Compound & Symmetry & System & Functional & Result & observed \\
\hline
MnRuCu3As & Cmcm & - & r2SCAN & density 8.57 g/cm³; energy above competing phases 56 meV/atom; cohesive energy 4.15 eV/atom; states at Fermi level 0.34 per eV per atom & - \\
HfVAl & Amm2 & - & r2SCAN & electrons per atom (filled shells, Hf 5d) 3.0; band centre from the Fermi level (filled shells, Hf 5d) -1.61 eV; electrons per atom (filled shells, V 3d) 3.9; band centre from the Fermi level (filled shells, V 3d) -1.35 eV; electrons per atom (filled shells, Al 3p) 2.5; band centre from the Fermi level (filled shells, Al 3p) -2.96 eV & - \\
gadolinium orthoaluminate (GdAlO3) & Imma & - & r2SCAN & distance to the next conduction band of its spin 0.00 eV; hole mass 1.9 m_e; hole density of states mass 4.0 m_e; effective density of valence states at 300 K 2e+20 per cm³; distance to the next valence band of its spin 0.01 eV & - \\
BaMnO2 & Pnma & - & r²SCAN+U & energy above hull 8 meV/atom; density 5.43 g/cm³ & - \\
CrRh3 & Pm-3m & +2% (001) biaxial strain & MACE-MPA-0 (machine-learned potential) & energy relative to the unstrained cell 14.62 meV/atom; mean in-plane stress, positive in tension 8.007 GPa & - \\
Pt2Ag5 & C2/m & - & r2SCAN & reflectance (450 nm) 53 %; reflectance (550 nm) 59 %; reflectance (633 nm) 62 %; reflectance (650 nm) 63 % & - \\
SrPtBr4 & I-4m2 & - & r²SCAN+rVV10 & hole mass (in the ab plane) 8.1 m_e; hole mass (along c) 1.1 m_e & - \\
Ca2Pt4Ge3P & P-4m2 & - & r2SCAN & mean Bader basin volume (Ca) 13.6 Å³; mean Bader basin volume (Pt) 23.5 Å³; mean Bader basin volume (Ge) 15.9 Å³; mean Bader basin volume (P) 17.0 Å³ & - \\
C4H6AgN3 & I-42d & - & r²SCAN+rVV10 and r²SCAN & strongest Raman line 3026 cm-1; strongest Raman line percent of area 19; strongest Raman line efficiency 200 ×10⁻⁹ per cm per sr; total Raman efficiency 1100 ×10⁻⁹ per cm per sr; mean electronic permittivity 3.05 & - \\
Ca3Pt9SiB2 & P-3m1 & - & r2SCAN & states at Fermi level with spin-orbit coupling 0.29 per eV per atom; cohesive energy with spin-orbit coupling 5.39 eV/atom & - \\
magnesium orthogermanate (Mg2GeO4) & I-42d & - & r2SCAN & bulk modulus 99 GPa & Mg2GeO4 (phase not stated): bulk modulus = 179 GPa \\
Heusler Pd2ZrAl & Fm-3m & - & revTPSS & formation energy -0.80 eV per atom & - \\
AgCdBeAlS4 & I-4 & - & r²SCAN+rVV10 & shear modulus 28 GPa; Young's modulus 74 GPa & - \\
Ti36N43 & R3 & H interstitial (H_i) & r2SCAN & binding energy of one added H atom 1.07 eV; volume that one added H atom takes up -1.1 Å³; change of the cell's net moment with one H atom added 0.00 μB & - \\
Nb2B3 & Cmcm & B diffusion via vacancies, path: the easiest that leads in all three directions & r²SCAN on a learned potential's paths & migration barrier in all three directions 6.57 eV & - \\
KS8 & C2/m & at 1.5 GPa & PBEsol & density of states within about 0.2 eV of the Fermi level 0.417 states/eV per atom & - \\
KLi2Pu2O7 & C2/m & - & r²SCAN shifted to the HSE06 gap & refractive index at 589 nm (nearly perpendicular to the bc plane) 2.29; refractive index at 589 nm (along b) 2.43; refractive index at 589 nm (at 4° from c) 2.91 & - \\
Pd2Te3 & R-3c & (10-11) surface, thickness t = 11.5 Å & HSE06 & calculated band gap 0.00 eV & - \\
beryllium telluride (BeTe) & R-3m & - & r²SCAN+D3(BJ) & calculated widest gap near the Fermi level 2.216 eV; calculated gap between filled and empty levels 2.216 eV & BeTe (zinc blende, F-43m): band gap = 2.8 eV (300 K, indirect, optical reflection) \\
PrPt2In6Sn & I4/mmm & - & r²SCAN+rVV10 & bulk modulus 85 GPa & - \\
silver sesquioxide (Ag2O3) & Fdd2 & H interstitial (H_i), chemical potentials set by the host's decomposition products & r²SCAN with HSE06 band edges & formation energy with Fermi level in mid gap -0.34 eV & - \\
Ti4Ge4AsTe3 & P4mm & (001) surface, slab: large & RPBE & adsorption energy of Cl by RPBE -0.21 eV & - \\
MgSnP2 & I-42d & p-type conduction & r²SCAN + SOC & highest power factor over relaxation time (with a coefficient of at least 100 microvolt per K, 300 K) 16 ×10¹⁰ W/(m K² s) & - \\
Pb3ZnSTe3 & Amm2 & - & HSE12 & calculated band gap 1.28 eV & - \\